{"formula": "defect chalcopyrite HgGa2Te4(100) surface", "xc": "r2SCAN+rVV10", "surface energy γ [J/m²]": 0.5}
{"formula": "Hf1 O6 Pb2 Re1(001) surface", "sg": "C2/m", "xc": "DFT (r2SCAN)", "surface energy γ [J/m²]": 1.0}